CsLu₂F₇ (cesium lutetium fluoride) (Cmmm) by r2SCAN -> E_form -4.14 eV/atom
intermetallic LiTi₂IrSn₂ (I4̄2d) by r2SCAN -> E_form -0.35 eV/atom